Within HSE06 hybrid DFT, F<sub>11</sub>Hf<sub>2</sub>NaZn [C2/m, No. 12] is found to have a calculated direct band gap of 8.93 eV, a calculated band gap with SOC of 8.90 eV and a calculated minimum direct band gap with spin-orbit coupling of 8.93 eV.
C<sub>14</sub>H<sub>17</sub>NO<sub>6</sub>S [P-1, No. 2] was studied in HSE06 hybrid DFT, where its calculated direct band gap equals 3.53 eV and its calculated band gap with SOC equals 3.46 eV.
La2GaSbO7 [Imma] was studied in r2SCAN meta-GGA, where its calculated direct band gap equals 2.97 eV and its calculated band gap with SOC equals 2.96 eV.
Ba<sub>2</sub>Mg<sub>2</sub>Sb<sub>3</sub> [C2/m, No. 12] was studied in HSE06 hybrid DFT, where its calculated direct band gap equals 0.78 eV, its calculated band gap with SOC equals 0.69 eV and its calculated minimum direct band gap with spin-orbit coupling equals 0.74 eV.
B<sub>6</sub>H<sub>10</sub>N<sub>6</sub> [C2/c, No. 15] was studied in HSE06 hybrid DFT, where its calculated direct band gap equals 5.72 eV and its calculated band gap with SOC equals 5.59 eV.
Within r2SCAN meta-GGA, Bi<sub>2</sub>O<sub>7</sub>Tc<sub>2</sub> [I-42d, No. 122] is found to have a calculated direct band gap of 1.25 eV.
Cl<sub>6</sub>LaNaRb<sub>2</sub> [P2<sub>1</sub>/c, No. 14] was studied in r²SCAN+rVV10, where its calculated direct band gap equals 5.42 eV.
Within HSE06 hybrid DFT, BaBr<sub>8</sub>Na<sub>2</sub>Pu [P2/m, No. 10] is found to have a calculated direct band gap of 1.17 eV.